Calculated properties

At the r2SCAN+U+rVV10 level, Cu7MgO8 [P-1] shows a conventional cell volume of 156.6 Å³ and a number of atoms in the cell of 16. At the r²SCAN level, W2Mo [Cmcm] shows a cell volume of 190.5 Å³ and a number of atoms in the cell of 12. At the SevenNet-l3i5 (machine-learned potential) level, Pb2BiTaO6 [Fm-3m] shows a volume of the unit cell (40 atoms) of 636.5 Å³. At the rev-vdW-DF2 level, FeNi2 [I4/mmm] shows a unit cell volume (6 atoms) of 65.22 Å³. According to AM05, HfSi5N8 [F-43m] has a cell volume (56 atoms) of 514.4 Å³. At the PET-OMAD-S (machine-learned potential) level, LuCu2Si2 [I4/mmm] shows a unit cell volume (Z = 2) of 148.2 Å³ and a volume per atom of 14.82 Å³. According to MACE-MPA-0 (machine-learned potential), LaPtInO6 [P312] has a conventional cell volume (9 atoms) of 132.5 Å³. According to PBEsol, zincblende AlSb has a unit cell volume (Z = 4) of 233.8 Å³. According to PBEsol, Ba2LaSbO6 [R-3] has a volume of the unit cell (hexagonal axes) of 477.0 Å³ and a number of formula units Z of 3. According to r²SCAN, ThCoNi4 [Cmmm] has a conventional cell volume of 166.2 Å³ and a number of formula units Z of 2. According to PBEsol, MgSnSe2 [P-3m1] has a volume of the unit cell of 95.30 Å³ and a number of formula units Z of 1. At the r²SCAN level, Al3NPAs [P3m1] shows a unit-cell volume (Z = 1) of 105.4 Å³. According to r²SCAN, Mg10Ir19B16 [I-43m] has a cell volume V (Z = 2) of 1181 Å³. At the r²SCAN level, Sc3O2N [Immm] shows a volume of the conventional unit cell of 133.2 Å³ and a number of atoms in the cell of 12. At the r²SCAN level, BaNi2Al3 [Cmcm] shows a conventional cell volume of 432.0 Å³, a number of formula units Z of 4 and a volume per atom of 18.00 Å³. According to PET-OMat-S (machine-learned potential), NpPt [Cmcm] has a volume of the unit cell (Z = 4) of 180.5 Å³.